| crystal | space group | method | result |
|---|---|---|---|
| CdGe(PO4)2 | C2/m | Boltzmann equation in r2SCAN | r2SCAN BTE coherent share of κ_lat at 300 K 9 %; r2SCAN direction-averaged lattice thermal conductivity κL at 300 K 4.01 W m⁻¹ K⁻¹; lattice thermal conductivity anisotropy ratio κ_max/κ_min at 300 K (BTE, r2SCAN) 2.98; smallest principal value of the lattice thermal conductivity tensor at 300 K from the Boltzmann transport equation with r²SCAN 2.02 W m⁻¹ K⁻¹; average frequency-normalised phonon linewidth at 300 K (Boltzmann transport, r2SCAN) 2.3 % |
| cubic quadruple perovskite CaMn7O12 | - | PBEsol+DMFT at 600 K | magnetic-ion character at the poorer band edge in DMFT, set to 0 if gapless or if a wide band determines the gap 0.0 %; mean persistent Mn moment (DMFT) 3.7 μB |